Computed values

Calculations on SrSn4Te5 (space group I4/m, no. 87) (temperature: 600) with PET-OMAD, anharmonic (SCPH), on a structure that the potential relaxed and DFT didn't yield a vibrational free energy at 600 K from SCPH with a machine-learned potential of -264.6 meV per atom, a lattice vibrational entropy at T = 600 K (SCPH, ML force field) of 674 J/(mol K) and a dynamical stabilization temperature (SCPH, machine-learned potential) of 0.0 K.
Calculations on Rb2Ba2SnSe (space group R-3m, no. 166) (temperature: 600) with PET-OMat, anharmonic (SCPH), on a structure that the potential relaxed and DFT didn't yield a vibrational free energy at 600 K from SCPH with a machine-learned potential of -288.4 meV per atom, a lattice vibrational entropy at T = 600 K (SCPH, ML force field) of 427.8 J/(mol K), a dynamical stabilization temperature (SCPH, machine-learned potential) of 0.0 K and a lattice anharmonicity σ at 600 K (SCPH with a machine-learned force field, zero-point effects omitted) of 0.43.